Computed values

| Crystal | Space group | Method | Remark | Result |
|---|---|---|---|---|
| tetragonal LaSbO4 | I41/a, no. 88 | PBEsol | - | volume of the unit cell 338.4 Å³; number of atoms in the cell 24 |
| orthorhombic ZnGaPS | Pmn21, no. 31 | HSE06 | - | volume of the unit cell (8 atoms) 161.9 Å³ |
| cubic Mg3InN | Pm-3m, no. 221 | HSE06 | - | volume of the unit cell 83.20 Å³; number of formula units Z 1; volume per atom 16.64 Å³ |
| A15 Ta3Ge | Pm-3n, no. 223 | rSCAN | - | volume of the unit cell (8 atoms) 136.6 Å³ |
| CaPd2In | Fm-3m | r2SCAN | - | volume of the unit cell (16 atoms) 304.3 Å³ |
| Hg2Sn2AsSb3 | P1 | r2SCAN | - | volume of the unit cell 266.5 Å³; number of formula units Z 1 |
| monoclinic TiCr5 | C2/m, no. 12 | PBEsol | - | volume of the unit cell 141.4 Å³; number of atoms in the cell 12; volume per atom 11.78 Å³ |
| monoclinic Li3CuNp2S6 | C2/m, no. 12 | r2SCAN | - | volume of the unit cell (Z = 2) 466.6 Å³ |
| monoclinic ZrWGe2Si2 | C2, no. 5 | r2SCAN | - | volume of the unit cell (12 atoms) 190.8 Å³ |
| orthorhombic Lu2AlB6 | Pmma, no. 51 | PBE | - | volume of the unit cell 184.7 Å³; number of atoms in the cell 18; volume per atom 10.26 Å³ |
| orthorhombic Na3PSe4 | Pmn21, no. 31 | PBEsol | - | volume of the unit cell (Z = 2) 475.0 Å³ |
| hexagonal InZrS2 | P63/mmc, no. 194 | r2SCAN | - | volume of the unit cell (8 atoms) 198.7 Å³ |
| tetragonal SrZnNF | P4/nmm, no. 129 | PBEsol | - | volume of the unit cell 111.4 Å³; number of formula units Z 2; volume per atom 13.92 Å³ |
| NbPd7 | Fmmm | PBEsol | - | volume of the unit cell (32 atoms) 473.0 Å³ |
| tetragonal Hf3ZrO8 | P-42m, no. 111 | PBE | - | volume of the unit cell 136.6 Å³; number of atoms in the cell 12; volume per atom 11.39 Å³ |
| Ni5LiP | P4/mmm | HSE06 | doubtful: the cells may be in different spin or electronic states, so their differences needn't come from the stated change | volume of the unit cell 78.39 Å³; number of atoms in the cell 7 |
| tetragonal RbTlSnBr4 | I4mm, no. 107 | r²SCAN+rVV10 | - | volume of the unit cell (14 atoms) 545.7 Å³ |
| hexagonal CdTe | - | PET-OMat-S+D3(BJ) (machine-learned potential) | - | volume of the unit cell (Z = 2) 138.9 Å³; volume per atom 34.71 Å³ |
| AlGa3S4I4 | Cm | r²SCAN+D3(BJ) | - | volume of the unit cell 708.8 Å³; number of formula units Z 2 |
| cubic Ba2PbSnO6 | Fm-3m, no. 225 | MACE-MPA-0 (machine-learned potential) | - | volume of the unit cell (40 atoms) 620.8 Å³; volume per atom 15.52 Å³ |
| orthorhombic BaSiN2 | Cmce, no. 64 | PBEsol | - | volume of the unit cell (Z = 8) 477.8 Å³ |
| rhombohedral Ca2Ag3Au | R-3m, no. 166 | vdW-DF-C09 | - | volume of the unit cell (hexagonal axes, Z = 3) 381.7 Å³ |
| tetragonal NaMg2InSe4 | I-42m, no. 121 | r2SCAN | - | volume of the unit cell (Z = 2) 452.5 Å³ |
| fcc Pd | - | r2SCAN | - | volume of the unit cell (4 atoms) 59.94 Å³ |
| cubic KHgBr3 | Pm-3m, no. 221 | r2SCAN | - | volume of the unit cell (5 atoms) 172.0 Å³ |
| tetragonal Y2ZrP3 | I4/mmm, no. 139 | r²SCAN+SOC | - | volume of the unit cell 254.5 Å³; number of atoms in the cell 12 |
| B3 ZnO | - | SCAN | - | volume of the unit cell 93.76 Å³; number of atoms in the cell 8; volume per atom 11.72 Å³ |
| hexagonal Ti6Cd2P | P-62m, no. 189 | r2SCAN | - | volume of the unit cell 156.3 Å³; number of atoms in the cell 9 |
| MgZn3O4 | Imm2 | PBEsol | - | volume of the unit cell 180.5 Å³; number of atoms in the cell 16 |
| tetragonal Ti3Mo2 | I4/mmm, no. 139 | vdW-DF3-opt1 | - | volume of the unit cell (10 atoms) 157.6 Å³ |
| trigonal K2IrCuH6 | P-3m1, no. 164 | r2SCAN | - | volume of the unit cell (10 atoms) 138.1 Å³; volume per atom 13.81 Å³ |
| orthorhombic ZnCdTe2 | Pmc21, no. 26 | r2SCAN | - | volume of the unit cell 254.3 Å³; number of formula units Z 2 |